First-principles data

1. C₁₀H₆Cd₂Cl₄CuN₄O₄ in C2/c: HSE06 sizes of the largest moments within atomic spheres (Cu) 0.75 μB
2. Cu₃O₃F in P-1: HSE06 sizes of the largest moments within atomic spheres (Cu) 0.71 μB, sizes of the largest moments within atomic spheres (O) 0.16 μB
3. InVF₃ (indium vanadium fluoride) in C2/m: HSE06 sizes of the largest moments within atomic spheres (V) 2.19 μB